First-principles data

r2SCAN predicts that CuScHfTiO6 (space group R3, no. 146) has a unit cell volume (hexagonal axes) of 342.9 Å³ and a number of atoms in the cell of 30.
r2SCAN gives CaLuYO4 (space group Pnma, no. 62) a unit cell volume of 378.0 Å³ and a number of atoms in the cell of 28.
r2SCAN predicts that ScTcC2 (space group P63/mmc) has a unit cell volume of 85.36 Å³, a number of formula units Z of 2 and a volume per atom of 10.67 Å³.
LDA gives HfNb2Mn (space group Immm, no. 71) a unit cell volume of 129.1 Å³ and a number of formula units Z of 2.
LDA predicts that CaLa2Zn3 (space group P4/mmm, no. 123) has a unit cell volume of 142.1 Å³ and a number of formula units Z of 1.
r2SCAN predicts that Sr2Cu2NpS5 (space group C2/m, no. 12) has a unit cell volume of 434.0 Å³ and a number of atoms in the cell of 20.
r2SCAN gives Ga5Ge2Bi (space group P2_1, no. 4) a unit cell volume (16 atoms) of 362.4 Å³ and a volume per atom of 22.65 Å³.
r2SCAN gives Ba2BiInS5 (space group Cmc2_1, no. 36) a unit cell volume of 1007 Å³ and a number of formula units Z of 4.